DFT results

Task: estimate the r²SCAN result for B6 O13 Zn4 in I4̄3m, cubic (temperature: 300).
Answer: Γ_4ph/Γ_total of heat-carrying phonons at 300 K (r2SCAN, BTE) 4.7 %

Q: What does r²SCAN give for F1 K1 O4 Si1 Ti1 in Pna2₁, orthorhombic (temperature: 300)?
A: The Γ_4ph/Γ_total of heat-carrying phonons at 300 K (r2SCAN, BTE) is 12.9 % and the Λ50 at 300 K (phonon BTE, r2SCAN) is 19.5 nm.